When C1 Nb1 Zr1 (R3m) is calculated with SevenNet-l3i5 (machine-learned potential), the volume of the conventional unit cell (hexagonal axes, Z = 3) is 142.5 Å³.
When B2O3 (R3) is calculated with r2SCAN+rVV10, the unit cell volume (hexagonal axes) is 1494 Å³ and the number of formula units Z is 18.
We ran MACE-MPA-0 (machine-learned potential) on Co4 Fe1 Mn2 Ni5 (Pmm2) and found that its cell volume V is 136.1 Å³ and its number of formula units Z is 1.
We ran DFT (LDA) on Hf1 O8 Si1 Zn4 (I-4) and found that its cell volume V is 332.2 Å³, its number of formula units Z is 2 and its volume per atom is 11.86 Å³.
When Ba1 Mn1 O2 (Cmcm) is calculated with DFT-r2SCAN, the unit cell volume is 269.3 Å³ and the number of formula units Z is 4.
We ran DFT-r2SCAN on Ce2 Na3 S6 Sc1 (C2/m) and found that its unit-cell volume is 560.4 Å³ and its number of formula units Z is 2.
When Na2PtSe2 (Cmc21) is calculated with r2SCAN+rVV10, the unit cell volume (20 atoms) is 439.0 Å³ and the volume per atom is 21.95 Å³.
We ran r2SCAN+U on lithium cobalt silicate (Pmn21) and found that its volume of the conventional unit cell (16 atoms) is 162.2 Å³.
When Cd3 S1 Te2 (Imm2) is calculated with WC, the unit cell volume (12 atoms) is 364.2 Å³.
When Ag1 F6 S16 Sb1 (C2/c) is calculated with HSE06+D3(BJ), the unit cell volume (Z = 4) is 2034 Å³.
We ran r2SCAN+D4 on nantokite (copper(I) chloride) and found that its unit-cell volume is 151.7 Å³ and its number of atoms in the cell is 8.
We ran DFT-r2SCAN on Ni2 Pd2 Pt1 (I4/mmm) and found that its unit cell volume is 134.3 Å³ and its number of atoms in the cell is 10.
When Cs2 H6 In1 Na1 (Fm-3m) is calculated with r2SCANh, the volume of the unit cell (Z = 4) is 691.2 Å³ and the volume per atom is 17.28 Å³.
We ran DFT-PBEsol on Al3 Mo1 Ti4 (I4/mmm) and found that its unit cell volume is 250.3 Å³, its number of formula units Z is 2 and its volume per atom is 15.64 Å³.
We ran DFT-r2SCAN on Al1 Ba1 Li4 (R-3m) and found that its unit-cell volume (hexagonal axes) is 956.5 Å³ and its number of formula units Z is 6.
When ordered Mg0.5Zn0.5O (P-6m2) is calculated with DFT (LDA), the unit-cell volume (4 atoms) is 43.41 Å³ and the volume per atom is 10.85 Å³.